* La3Zr (I4/mmm): r2SCAN meta-GGA states at the Fermi level per eV per atom of its element (La 5d) 0.91, states at the Fermi level per eV per atom of its element (La 4f) 0.14, states at the Fermi level per eV per atom of its element (Zr 4d) 1.78
* Na1 O25 P2 W7 (P1): r2SCAN+U states at the Fermi level per eV per atom of its element (W 5d) 0.31, states at the Fermi level per eV per atom of its element (P 3p) 0.004, states at the Fermi level per eV per atom of its element (O 2p) 0.016
* Cr1 Rh6 W1 (P-6m2): r2SCAN meta-GGA states at the Fermi level per eV per atom of its element (W 5d) 0.36, states at the Fermi level per eV per atom of its element (Cr 3d) 1.10, states at the Fermi level per eV per atom of its element (Rh 4d) 0.82
* Cu1 Nb1 Rh2 (P4/mmm): r2SCAN meta-GGA states at the Fermi level per eV per atom of its element (Nb 4d) 0.42, states at the Fermi level per eV per atom of its element (Rh 4d) 0.13, states at the Fermi level per eV per atom of its element (Cu 3d) 0.062
* Ba4 F19 Zn6 (I23): r2SCAN meta-GGA states at the Fermi level per eV per atom of its element (Ba 5d) 0.015, states at the Fermi level per eV per atom of its element (Zn 3d) 0.00, states at the Fermi level per eV per atom of its element (F 2p) 0.014
* Rh1 Ru1 Y4 (C2/c): r2SCAN meta-GGA states at the Fermi level per eV per atom of its element (Y 4d) 0.68, states at the Fermi level per eV per atom of its element (Ru 4d) 0.19, states at the Fermi level per eV per atom of its element (Rh 4d) 0.19
* B10 La2 Ru1 (Pbam): r2SCAN meta-GGA states at the Fermi level per eV per atom of its element (La 5d) 0.16, states at the Fermi level per eV per atom of its element (La 4f) 0.032, states at the Fermi level per eV per atom of its element (Ru 4d) 0.26, states at the Fermi level per eV per atom of its element (B 2p) 0.051
* Sn2 Sr1 Zn2 (P4/nmm): r2SCAN meta-GGA states at the Fermi level per eV per atom of its element (Sr 4d) 0.14, states at the Fermi level per eV per atom of its element (Zn 3d) 0.007, states at the Fermi level per eV per atom of its element (Sn 5s) 0.038, states at the Fermi level per eV per atom of its element (Sn 5p) 0.31